Crystal  Method  Elongation of the equilibrium crystal habit  Flatness of the equilibrium crystal shape  Wulff area ratio A_{hkl}/A_total for the dominant form [%]  Mean surface energy of the equilibrium morphology [J/m2]  ΔEf (5 nm particle) [eV atom⁻¹]
spinel MgRh2O4  r2SCAN+rVV10  1  1  45  2.042  -1.346